Simulation summary

Calculations on Fe4Nb4TaSi4 [I4/m, #87] (double counting: fixed, bands: pbesol, kelvin: 600) with PBEsol+DMFT at 600 K with a fixed double counting yield a magnetic ions' share of the states at the poorer edge of the gap by DMFT, taken as 0 if there is no gap or a wide band sets it of 0.00 %.
Calculations on VMg3O4 [P2/c, #13] with r²SCAN+DMFT at 600 K yield a magnetic ions' share of the states at the poorer edge of the gap by DMFT, taken as 0 if there is no gap or a wide band sets it of 90 %.
With PBEsol+DMFT at 600 K with a fixed double counting, we obtain for TcNdAsO [P4/nmm, #129] (double counting: fixed, kelvin: 600) (remark: 4f levels left out) a magnetic ions' share of the states at the poorer edge of the gap by DMFT, taken as 0 if there is no gap or a wide band sets it of 0.00 %.
Calculations on Ni3ScH [P6_3/mmc, #194] with r²SCAN+DMFT at 600 K with a fixed double counting yield a magnetic ions' share of the states at the poorer edge of the gap by DMFT, taken as 0 if there is no gap or a wide band sets it of 0.00 %.